First-principles data

r2SCAN run on hexagonal Ta5Ga4 (#193) finished: total DOS at the Fermi energy calculated with SOC = 0.28 per eV per atom
r2SCAN run on orthorhombic Ca3Mg11 (#71) finished: D(EF) = 0.57 per eV per atom
PBEsol run on VAgGa2 (P4/mmm) finished: resistivity–mean free path product in the basal plane = 14.59 10⁻¹⁶ Ω m², product of resistivity and electron mean free path along the c direction = 17.26 10⁻¹⁶ Ω m², Poisson's ratio νH in the Hill approximation = 0.343, longitudinal sound speed in the polycrystalline material = 4.742 km/s, transverse wave speed cT in a polycrystalline solid = 2.317 km/s, ΘD (elastic) = 315.6 K
r2SCAN run on tetragonal BaPd2P4 (#139) finished: wavelength at the reflectance minimum = 440 nm, reflectance at the dip = 27 %